Simulation summary

With r²SCAN+SOC, we obtain for half-Heusler ZrPdSn (remark: The undoped crystal's own electrons and holes change the coefficient by 10 μV/K or more up to 10¹⁹ per cm³ at 600 K and up to 10²⁰ at 900 K, and the second set's often at heavier doping and lower temperature too. Those values, of which some even have their sign reversed, hang on the gap, and on giving electrons and holes the same relaxation time. HSE06 gives these bands a gap of 0.63 eV) a Seebeck coefficient S of the undoped material at 300 K of -228 μV/K, a Seebeck coefficient S of the undoped material at 600 K of -126 μV/K and a Seebeck coefficient S of the undoped material at 900 K of -87 μV/K.
With r²SCAN+SOC, we obtain for Ga$_{2}$SnTe (I$\bar{4}$2d, #122) (remark: The undoped crystal's own electrons and holes change the coefficient by 10 μV/K or more up to 10¹⁹ per cm³ at 600 K and up to 10¹⁹ at 900 K, and the second set's often at heavier doping and lower temperature too. Those values, of which some even have their sign reversed, hang on the gap, and on giving electrons and holes the same relaxation time. r2SCAN usually makes a gap too narrow. HSE06 gives these bands a gap of 0.56 eV) an intrinsic Seebeck coefficient along the a axis at 300 K of -289 μV/K, an intrinsic Seebeck coefficient along the a axis at 600 K of -169 μV/K, an intrinsic Seebeck coefficient along the a axis at 900 K of -174 μV/K, a Seebeck coefficient along c at zero doping and T = 300 K of -294 μV/K, a Seebeck coefficient along c at zero doping and T = 600 K of -172 μV/K and a Seebeck coefficient along c at zero doping and T = 900 K of -177 μV/K.
Calculations on BaU$_{2}$O$_{7}$ (I4$_{1}$/amd, #141) with r²SCAN+SOC (remark: The holes are so heavy that they may hop rather than move in bands, which the calculation assumes) yield a Seebeck coefficient S of the undoped material at 900 K of 214 μV/K.
Calculations on Li$_{2}$BaMg$_{2}$Ge$_{2}$ (R$\bar{3}$m, #166) with r²SCAN+SOC (remark: The undoped crystal's own electrons and holes change the coefficient by 10 μV/K or more up to 10²⁰ per cm³ at 300 K, up to 10²⁰ at 600 K and up to 10²⁰ at 900 K, and the second set's often at heavier doping and lower temperature too. Those values, of which some even have their sign reversed, hang on the overlap, and on giving electrons and holes the same relaxation time. r2SCAN can close a real gap. HSE06 gives these bands no gap) yield an intrinsic Seebeck coefficient along the a axis at 300 K of -4 μV/K, an intrinsic Seebeck coefficient along the a axis at 600 K of 2 μV/K, an intrinsic Seebeck coefficient along the a axis at 900 K of 4 μV/K, a Seebeck coefficient along c at zero doping and T = 300 K of -91 μV/K, a Seebeck coefficient along c at zero doping and T = 600 K of -114 μV/K and a Seebeck coefficient along c at zero doping and T = 900 K of -124 μV/K.